Computed values

formula & symmetry & system & theory & result \\
\hline
BaSnZnSb$_{2}$ & Cmc2$_{1}$, No. 36 & - & r2SCAN meta-GGA & longest center-to-vertex distance in the Sn coordination polyhedron 2.991 Å \\
ZrSnS2Se2 & Cm & -3% biaxial strain in the (010) plane & r2SCAN meta-GGA & longest center-to-vertex distance in the Sn coordination polyhedron 2.701 Å; relative change in the (010) interplanar spacing 2.044 % \\